First-principles data

compound & symmetry & functional & result \\
\hline
HgCd3S4 & P-43m & r2SCAN & thermal expansion contribution to the band gap temperature coefficient at room temperature -0.02 meV/K; zero-point lattice expansion (ZPLE) contribution to the band gap ZPR -9 meV; thermal expansion contribution to the band gap renormalization at room temperature (including zero-point expansion) -10 meV \\
forsterite (magnesium orthosilicate) & Pnma & r2SCAN & temperature derivative of the energy gap at room temperature -0.90 meV/K; band gap ZPR -720 meV; band-gap renormalisation ΔE$_{g}$ at room temperature -847 meV; E$_{g}$(300 K) − E$_{g}$(0 K) -127 meV; mean ε$_{∞}$ 2.70 \\
monoclinic Sc$_{2}$GeTe$_{4}$ & C2/m & r2SCAN & electron-phonon contribution to the band gap temperature coefficient at room temperature (fixed lattice) -0.09 meV/K; fixed-lattice el-ph contribution to ΔE$_{g}$(ZPR) -38 meV; phonon-induced band gap shift at room temperature (fixed lattice, including zero-point motion) -54 meV \\
cubic ordered Ga$_{0.25}$Al$_{0.75}$As & P-43m & r2SCAN & electron-phonon contribution to the band gap temperature coefficient at room temperature (fixed lattice) -0.32 meV/K; fixed-lattice el-ph contribution to ΔE$_{g}$(ZPR) -60 meV; phonon-induced band gap shift at room temperature (fixed lattice, including zero-point motion) -125 meV \\
stannite-type HgCu$_{2}$GeS$_{4}$ & - & r2SCAN & thermal expansion contribution to the band gap temperature coefficient at room temperature -0.15 meV/K; zero-point lattice expansion (ZPLE) contribution to the band gap ZPR -23 meV; thermal expansion contribution to the band gap renormalization at room temperature (including zero-point expansion) -56 meV \\
monoclinic ordered Ga$_{0.125}$Al$_{0.875}$N & Cm & r2SCAN & electron-phonon contribution to the band gap temperature coefficient at room temperature (fixed lattice) -0.40 meV/K; fixed-lattice el-ph contribution to ΔE$_{g}$(ZPR) -352 meV; phonon-induced band gap shift at room temperature (fixed lattice, including zero-point motion) -408 meV \\
tetragonal ordered Mg$_{0.5}$Zn$_{0.5}$Se & P-4m2 & r2SCAN & temperature derivative of the energy gap at room temperature -0.66 meV/K; band gap ZPR -118 meV; band-gap renormalisation ΔE$_{g}$ at room temperature -253 meV; E$_{g}$(300 K) − E$_{g}$(0 K) -135 meV; mean ε$_{∞}$ 5.20 \\
In7AlP8 & F-43m & r2SCAN & thermal expansion contribution to the band gap temperature coefficient at room temperature -0.07 meV/K; zero-point lattice expansion (ZPLE) contribution to the band gap ZPR -25 meV; thermal expansion contribution to the band gap renormalization at room temperature (including zero-point expansion) -32 meV \\